Simulation summary

* trigonal Na2BaNiH8 in #164: HSE06 calculated minimum vertical gap between the valence and conduction bands 2.73 eV, calculated band gap including spin-orbit coupling 1.70 eV
* rhombohedral NiPd(BO3)2 in #148: HSE06 calculated minimum vertical gap between the valence and conduction bands 3.17 eV